Calculations on (NO2)OsF6 [Cmmm] with r2SCAN+rVV10 yield an electron mass (along b) of 6.8 m_e and an electron mass (along a) of 7.3 m_e.

With r2SCAN+U, we obtain for Mg3O24P6Ti4 [P-1] an energy above hull of 3 meV/atom and a density of 3.31 g/cm³.

Calculations on RbPdPSe4 [I4/mcm] with r2SCAN+rVV10 yield an energy above hull of 15 meV/atom, a cohesive energy of 3.38 eV/atom and a density of 4.00 g/cm³.

With r2SCAN+rVV10, we obtain for a (10-2) slab of K2Mg(CO3)2·4H2O [P2_1/c] (outermost layer H, subsurface K, from the bulk band edges) a surface electron affinity of -0.12 eV.

Calculations on EuZnSi [P63/mmc] with r2SCAN yield a quadrupole coupling size (Zn) of 26.2 MHz, a highest NQR line (Zn) of 7.87 MHz, a field gradient Vzz (Si) of -0.93 ×10²¹ V/m² and a field gradient's asymmetry (Si) of 0.00.

Calculations on C8H3B2Br4MnO3 [P-1] with r2SCAN + SOC yield a r2SCAN gap with the coupling of 2.98 eV.

With r2SCAN+rVV10, we obtain for SeO2 [P42/mbc] an elastic constant (C11) of 39.7 GPa, an elastic constant (C12) of 25.2 GPa, an elastic constant (C13) of 6.6 GPa, an elastic constant (C33) of 153 GPa, an elastic constant (C44) of 9.8 GPa and an elastic constant (C66) of 9.3 GPa.

Calculations on natroxalate (C2Na2O4) with r2SCAN yield a rms displacement along one axis at 0 K (Na) of 0.067 Å, a rms displacement along one axis at 0 K (C) of 0.056 Å and a rms displacement along one axis at 0 K (O) of 0.068 Å.

With r2SCAN+U and HSE06, we obtain for FeV(PO4)2F2 [P-1] an electronic permittivity of 4.10, an ionic permittivity of 14.9, a refractive index of 2.03, a birefringence of 0.379, a reflectance below the gap of 0.115 and an electronic polarisability of 19.7 Å³ per formula unit.

Calculations on Ni3AgAl4 [R3m] with SevenNet-0 (machine-learned potential) yield a lowest optical phonon at the zone centre (negative if imaginary) of 43.16 cm⁻¹.

Calculations on MoW [P-1] with r2SCAN yield a bulk modulus of 296 GPa.

With r2SCAN+rVV10, we obtain for AgBr4Na2Rb [Cmcm] an electrons per atom (filled shells, Rb 4p) of 6.0, a band centre from the valence band top (filled shells, Rb 4p) of -9.63 eV, an electrons per atom (filled shells, Ag 4d) of 9.9, a band centre from the valence band top (filled shells, Ag 4d) of -2.10 eV, an electrons per atom (filled shells, Br 4p) of 5.7 and a band centre from the valence band top (filled shells, Br 4p) of -1.57 eV.

Calculations on MoTe2 on WSe2 with r2SCAN+rVV10 with HSE06 band edges yield an electron barrier from the lower sheet into the upper of -0.228 eV.

Calculations on Al2S4Sr [Cccm] with r2SCAN yield a quadrupole coupling size (Al) of 4.53 MHz and a highest NQR line (Al) of 1.34 MHz.

With r2SCAN, we obtain for CuS [F-43m] a formation energy of -0.28 eV per atom. In experiments on CuS (covellite, P63/mmc), the formation enthalpy is -53.1 kJ/mol (298.15 K).

With r2SCAN, we obtain for Hf3Pt3Sb4 [I-43d] a density of 12.85 g/cm³, an energy above competing phases of 100 meV/atom and a cohesive energy of 5.42 eV/atom.

Calculations on O8Si2Sr3V [P-3m1] with r2SCAN+U yield a nearest neighbours (Si–O) of 1.59 Å, a nearest neighbours (V–O) of 2.12 Å and a nearest neighbours (Sr–O) of 2.31 Å.

With HSE06 + SOC, we obtain for CB electrons in T2-Al2C2Mg a Seebeck coefficient at 900 K (doping 1e+18 per cm³) of -671 μV/K, a Seebeck coefficient at 900 K (doping 1e+19 per cm³) of -473 μV/K, a Seebeck coefficient at 900 K (doping 1e+20 per cm³) of -279 μV/K and a Seebeck coefficient at 900 K (doping 1e+21 per cm³) of -112 μV/K.

Calculations on La2Pt4Y3 [P2_1/c] with r2SCAN yield a states at the Fermi level of 0.77 per eV per atom.

Calculations on As2Ga2In2PSb [Pm] with r2SCAN+SOC (remark: doubtful: the gap is so narrow that the bands may be crossed or inverted) yield a theoretical band gap of 0.11 eV.

Calculations on Co8Fe3Ir3 [Cmmm] (uniaxial strain ε = -1.5% along [010]) with r2SCAN (remark: doubtful) yield a volume of 11.9 Å³ per atom.

Calculations on K2Mg2Ge2O7 [P-31m] with HSE06 yield a theoretical least direct gap of 5.45 eV and a theoretical band gap with spin-orbit coupling of 5.44 eV.

Calculations on Au2F5 [C2/c] with HSE06 yield a sizes of the largest moments within atomic spheres (Au) of 0.26 μB.

With r2SCAN+rVV10 shifted to the HSE06 gap, we obtain for Cl8H2OsRb [P-1] a refractive index at long wavelengths of 2.01, an electronic permittivity of 4.02, a refractive index at 589 nm of 2.25, a birefringence at long wavelengths of 0.083, a birefringence at 589 nm of 0.196 and an onset of direct absorption at 1 per μm of 2.32 eV.